First-principles data

| Compound | Symmetry | Case | Method | Remark | Result |
|---|---|---|---|---|---|
| Sc6SeS5 | C2/m | (010) surface, ending in Sc2S2 over Sc2S2 | r2SCAN | - | workfunction 2.90 eV |
| Br9HgMn2Rb3 | P-3m1 | - | r2SCAN+U+rVV10 | - | total magnetic moment per atom 0.00 μ_B/atom |
| Cu2InAlSe2S2 | P1 | at 300 K | r2SCAN | - | intragrain lattice thermal conductivity along a for a grain size of 100 nm 2.1 W m⁻¹ K⁻¹; lattice thermal conductivity κ_L of an individual 100 nm crystallite along the b axis 2.1 W m⁻¹ K⁻¹; grain-interior phonon thermal conductivity parallel to c at 100 nm grain size 2.2 W m⁻¹ K⁻¹ |
| Na2CaNiF6 | P21/c | - | r2SCAN+U shifted to the HSE06 gap | - | direct absorption edge (α = 1 μm⁻¹) 8.13 eV; theoretical absorption onset energy minus bandgap 1.54 eV; direct absorption edge (α = 10 μm⁻¹) 8.35 eV; absorption coefficient at 589 nm from direct transitions 0.00 per μm; η_max of an ideal 0.5 μm thick solar cell (direct transitions only) 0.0 % |
| V2Sn3Se10 | P-3m1 | at 2 GPa | rVV10 | - | total magnetic moment per atom 0.16 μ_B/atom |
| Na8TiP4 | Fd-3m | - | r2SCAN | - | V_zz(Ti) 0.00 ×10²¹ V/m²; V_zz(P) -1.52 ×10²¹ V/m²; η_Q(P) 0.00 |
| tin disulfide | Fd-3m | sheared by +1.8% between the [001] and [110] axes | PBEsol | - | lowest zone-center optical phonon frequency (negative if imaginary) 56.44 cm^-1 |
| AlAsSeZn | R3m | - | HSE06 | - | theoretical direct band gap 2.353 eV; reciprocal of the direction-averaged inverse hole effective mass 0.273 m0 |
| InPtSr | Pnma | - | r2SCAN | - | formation energy from the elements -0.88 eV atom⁻¹ |
| Al5P3Se3 | Pmm2 | p-type transport | r2SCAN with spin–orbit coupling | - | thermoelectric power at 600 K and a carrier density of 1e+18 cm⁻³ 627 μV K⁻¹; thermoelectric power at 600 K and a carrier density of 1e+19 cm⁻³ 429 μV K⁻¹; thermoelectric power at 600 K and a carrier density of 1e+20 cm⁻³ 233 μV K⁻¹; thermoelectric power at 600 K and a carrier density of 1e+21 cm⁻³ 58 μV K⁻¹ |
| Ba3Zn2Al4 | C2/m | - | r2SCAN | - | formation energy from the elements -0.25 eV atom⁻¹ |
| Lu2MoO6 | I-42m | - | r2SCAN shifted to the HSE06 gap | - | long-wavelength limit of the optical refractive index n_∞ 2.05; high-frequency dielectric constant 4.19; n at 589 nm 2.09; static electronic birefringence 0.036; Δn(589 nm) 0.040; Abbe coefficient 32 |
| LaRu2Si4Y | Pm | - | r2SCAN | - | mean La Bader volume 21.0 Å^3; mean Y Bader volume 15.8 Å^3; mean Ru Bader volume 20.5 Å^3; mean Si Bader volume 17.3 Å^3 |
| As4Ga4InN | R3m | - | PBEsol | - | bulk elastic modulus 76 GPa |
| Cu4Na2S3 | C2/m | Cu vacancy, Wyck. 4i, x/a = 0.48, y/b = 0, z/c = 0.62 | r2SCAN with HSE06 band edges | - | ε(0/-) − E_v 0.03 eV; E_c − ε(0/-) 0.74 eV |
| MnO12V5 | C2 | - | r2SCANh | - | formation energy from the elements -2.57 eV atom⁻¹ |
| SrFePtO6 | P312 | - | r2SCAN | - | electron effective mass m_n* (density of states) 8.7 m0; effective density of states in the conduction band at 300 K 6.4e+20 per cm³; CB1–CB2 separation within the CBM spin channel 0.84 eV; m_h* 5.7 m0; density-of-states mass m_d* for holes 10 m0; N_v at 300 K 8.3e+20 per cm³ |
| Cs2SeTe2V | C2/m | - | HSE06 | - | size of the largest magnetic moment inside any vanadium atomic sphere 0.87 μB |
| CF6NS3Sb | P-1 | - | r2SCAN+rVV10 | - | per-atom electron population of the occupied N(2p) states 3.2; normalized first moment of the occupied N 2p projected density of states about the VBM -4.81 eV; per-atom electron population of the occupied S(3p) states 3.5; normalized first moment of the occupied S 3p projected density of states about the VBM -4.33 eV; per-atom electron population of the occupied F(2p) states 5.6; normalized first moment of the occupied F 2p projected density of states about the VBM -4.35 eV |
| F5InMn2 | P21 | - | r2SCAN+U | - | ρ 4.71 g/cm^3; E_hull (compound itself excluded from the hull) 97 meV per atom |
| GeN4SiZn2 | I-4 | calculated at 300 K | r2SCAN | - | phonon frequency below which 50% of the heat is carried 75 cm^-1; phonon frequency below which 90% of the heat is carried 133 cm^-1 |
| O10Sn2Zn4 | Imm2 | - | r2SCAN | - | total magnetic moment per atom 0.00 μ_B/atom |
| Cs2S3Si | C2/m | uniaxial strain ε = -1.5% along [010] | HSE06 | - | theoretical direct band gap 4.067 eV |
| Bi3In4Pb | I4/mcm | - | r2SCAN | - | ρ 9.02 g/cm^3; E_hull (compound itself excluded from the hull) 96 meV per atom; E_coh 2.38 eV atom⁻¹; density of states at the Fermi energy 0.41 per eV per atom |
| C18H15ClN2 | P-1 | - | r2SCAN+rVV10 | - | per-atom electron population of the occupied Cl(3p) states 5.1; normalized first moment of the occupied Cl 3p projected density of states about the VBM -3.33 eV |
| B4Mn2V | Immm | - | r2SCAN | - | Fermi-level density of states 0.25 per eV per atom |
| ScHf5Zn6 | Immm | - | r2SCAN | - | imaginary part of the interband dielectric function at 3 eV 14; imaginary part of the interband dielectric function at 5 eV 7.3 |
| Zr8MgAl | P4/m | - | r2SCAN | - | lowest zone-center optical phonon frequency (negative if imaginary) 85.86 cm^-1 |
| Ni63B37 glass | - | - | r2SCAN | a learned potential made the glass | mass density 7.736 g/cm^3; mean number of nearest neighbours 11.377; average bond length 2.297 Å; formation energy relative to the pure elements -0.173 eV atom⁻¹ |
| Br4Cl3Cs3Sr2 | Imm2 | - | r2SCAN+rVV10 | - | volume 40.1 Å3/atom |
| half-Heusler ScNiSb | F-43m | - | r2SCAN | - | bulk elastic modulus 113 GPa |
| Al3Ge2ReRu2 | P4mm | - | r2SCAN | - | modulus of rigidity 130 GPa; Young modulus 321 GPa |